Calculated properties

compound	space group	method	remark	result
Li₂ReBr₅Cl	P1, #1	DFT-HSE06	not the ground state	net magnetic moment per formula unit 3.00 μB
CsInGa₂	Imm2, #44	DFT-r2SCAN	-	total spin moment per formula unit 0.00 μB
Sm2O2Te	I4/mmm	HSE06+D3	4f moments left out	magnetic moment 0.00 μB per formula unit
CsCu3S2	P-3m1	DFT-r2SCAN	-	magnetic moment 0.00 μB/formula unit
Fe₂NiAl₃	P4/mmm, #123	TM	another spin order may be lower	net moment 0.85 μB/formula unit
Mn₄P₃	C2/m, #12	r2SCAN+rVV10	other calculations of this phase find no net moment	net magnetic moment per formula unit 11.21 μB
OsNbO4	C2/m	DFT-r2SCAN	-	net magnetic moment 0.00 μB/formula unit
CsPrS₂	R3̄m, #166	DFT-r2SCAN	other calculations of this phase find no net moment	net magnetic moment 2.0 μB/formula unit